Computed values

r2SCAN+rVV10 shifted to the HSE06 gap run on BaSrHgSb2 (space group Cmc21) finished: refractive index at long wavelengths = 3.53, electronic permittivity = 12.4, refractive index at 589 nm = 4.39, birefringence at long wavelengths = 0.201, birefringence at 589 nm = 0.380, onset of direct absorption at 1 per μm = 0.76 eV